Simulation summary

Holes in Cu4HfTe4 (I-42m) was studied in HSE06+SOC, where its highest power factor over relaxation time (with a coefficient of at least 100 microvolt per K, 300 K) equals 12 ×10¹⁰ W/(m K² s).
Conduction electrons in trigonal Cd2TeSe (P3m1, #156) was studied in r²SCAN+SOC (remark: The undoped crystal's own electrons and holes change the coefficient by 10 μV/K or more up to 10¹⁸ per cm³ at 900 K, and the second set's often at heavier doping and lower temperature too. Those values hang on the gap, and on giving electrons and holes the same relaxation time. r2SCAN usually makes a gap too narrow. HSE06 gives these bands a gap of 0.78 eV), where its highest power factor over relaxation time (300 K) equals 1.2 ×10¹⁰ W/(m K² s), its highest power factor over relaxation time (600 K) equals 3.3 ×10¹⁰ W/(m K² s) and its highest power factor over relaxation time (900 K) equals 6.0 ×10¹⁰ W/(m K² s).